Computed values

Calculations on Rb2In3 (I4/mmm) with r2SCAN+rVV10 yield a computed smallest direct gap of 0.36 eV.
Calculations on Pb3O4 (Pbam) with HSE yield a computed smallest direct gap of 2.57 eV.
With HSE, we obtain for IrF3 (R-3c) a computed smallest direct gap of 3.35 eV.
With r2SCAN+U, we obtain for CrF3 (Im-3) a computed smallest direct gap of 3.68 eV.